Calculated properties

DFT-r2SCAN gives SrMgGe (P4/nmm) a wavelength of the dip in R(λ) of 390 nm and a minimum reflectance of the dip of 45 %.
DFT-HSE06 gives Hf3Si3N8 (R-3m) a calculated electronic band gap of 2.46 eV.
r²SCAN shifted to the HSE06 gap gives Ba2SrUO6 (P21/c) an E_onset (direct absorption, α = 1/μm) of 4.77 eV, a calculated blueshift of the absorption onset from the bandgap of 0.61 eV, an E_onset (direct absorption, α = 10/μm) of 5.19 eV, an optical absorption coefficient for vertical transitions at a wavelength of 589 nm of 0.00 per μm and an ideal solar conversion efficiency of a 0.5 micron thick PV cell without phonon-assisted absorption of 0.0 %.
DFT-r2SCAN predicts that Y4GeAs2Se (P2/m) has an imaginary part of the interband dielectric function at 0.5 eV of 19, an imaginary part of the interband dielectric function at 0.75 eV of 16, an imaginary part of the interband dielectric function at 1 eV of 12, an imaginary part of the interband dielectric function at 1.25 eV of 11, an imaginary part of the interband dielectric function at 1.5 eV of 9.8 and an imaginary part of the interband dielectric function at 2 eV of 9.1.
DFT-r2SCAN predicts that Ni3Rh4 (Immm) has an imaginary part of the interband dielectric function at 3 eV of 14 and an imaginary part of the interband dielectric function at 5 eV of 4.8.
r²SCAN with HSE06 band edges gives a H_i center in Ag2BiO3 (Pnn2) (host decomposition products as atomic reservoirs) an energy of defect formation with the Fermi level at the gap centre of 0.60 eV.
DFT-r2SCAN predicts that Sc3PS2 (P-3m1) has a Sc–P nearest-neighbor distance of 2.60 Å and a Sc–S nearest-neighbor distance of 2.61 Å.
DFT-PBEsol gives ZnGe2 (Fm-3m) a wavenumber of the lowest-lying optical phonon at the Brillouin zone centre (negative if imaginary) of 76.94 cm-1.
r²SCAN+rVV10 predicts that Ca2GaBr (P21/m) has a CIE L* of 70, an a* value of 0.00, a b* of 3 and a colour coordinate C* (CIELAB) of 3.
DFT-r2SCAN predicts that La3Ni7Al2 (R-3m) (remark: metallic, and in good metals electrons carry most of the heat) has a Pugh's ratio B/G of 2.73, a longitudinal wave speed c_L of 4.60 km/s, a transverse sound velocity of 2.29 km/s, an average sound velocity of 2.57 km/s, a characteristic Debye temperature Θ of 303 K and a κ_L,min of 0.80 W/m-K.
HSE06+D3(BJ) predicts that TiPtSSe3 (Pm) (+0.75% biaxial strain in the (100) plane) has a calculated electronic band gap of 0.23 eV.
DFT-r2SCAN predicts that Ta6W (Cmmm) has a B_0 of 214 GPa.
r²SCAN+rVV10 predicts that HgZnTe2 (Cm) has a 5d orbital population per Hg atom (occupied states) of 10, a centroid of the occupied Hg 5d PDOS (E_VBM = 0) of -7.02 eV, a 3d orbital population per Zn atom (occupied states) of 10, a centroid of the occupied Zn 3d PDOS (E_VBM = 0) of -7.15 eV, a 5s orbital population per Te atom (occupied states) of 1.9 and a centroid of the occupied Te 5s PDOS (E_VBM = 0) of -11.35 eV.
r²SCAN+rVV10 gives Ca4PrTb3Al4Te16 (P1) (remark: 4f moments left out) a net spin moment of 0.00 μ_B/atom.
HSE06 + spin-orbit coupling gives LiSbS2 (C2/c) a carrier concentration n = p in the undoped material at 600 K of 5.5e+15 cm^-3 and a carrier concentration n = p in the undoped material at 900 K of 2e+17 cm^-3.
DFT-r2SCAN predicts that MgAg2Sn (P4/mmm) has an Ag–Sn nearest-neighbor distance of 3.00 Å and a Mg–Ag nearest-neighbor distance of 3.00 Å.
r²SCAN with HSE06 band edges gives a H_i center in Mg2ZnS3 (Cc) a charge-state transition level (+/-) referenced to the VBM of 2.32 eV and a charge-state transition level (+/-) under the CBM of 1.78 eV.
DFT-r2SCAN gives Fe2Ni3Rh (Cmmm) a Fe 3d projected DOS at the Fermi level (states/eV per Fe atom) of 0.66, a Ni 3d projected DOS at the Fermi level (states/eV per Ni atom) of 0.44 and a Rh 4d projected DOS at the Fermi level (states/eV per Rh atom) of 0.52.
PET-OMATPES (a learned potential that was trained on r²SCAN), at its own relaxed structure and not DFT's predicts that ZnBr2 (I41/acd) has a heat of formation of -1.05 eV atom⁻¹. Experiment gives it a formation enthalpy of -328.65 kJ/mol (298.15 K).
DFT-r2SCAN gives Ti2WPt (P4/mmm) an elastic constant C11 of 273 GPa, an elastic constant C12 of 210 GPa, an elastic constant C13 of 143 GPa, an elastic constant C33 of 330 GPa, an elastic constant C44 of 70.4 GPa and an elastic constant C66 of 78.7 GPa.
r²SCAN+rVV10 gives a film of Rb2HgO2(001) [I4/mmm] on BaTiO3(100) [P4mm], coincidence cell 2 a work of separation W_sep of 0.341 J/m2, a shortest interatomic distance across the interface of 2.99 Å and an interface dipole (ID) of -1.47 eV.
DFT-r2SCAN gives ZnTa2O6 (Pbcn) an effective LO phonon energy ħω_LO of 77 meV.
r²SCAN+rVV10 with HSE06 band edges predicts that a N_Te center in CuIn3P2Te2 (P-4m2) (remark: further charges may be stable) has a number of unpaired electrons (q = 0) of 1 and a number of unpaired electrons (q = -1) of 0.00.
r²SCAN+rVV10 gives K3LiU2Te6 (C2/m) an atomic volume of 35.1 Å3/atom.